Ti3Zn2In (space group P4/mmm) by hybrid DFT (HSE06) → cell volume 99.48 Å³, number of formula units Z 1
Ge2SbAuTe5 (space group P3m1, No. 156) by rev-vdW-DF2 → volume of the conventional unit cell 248.6 Å³, number of formula units Z 1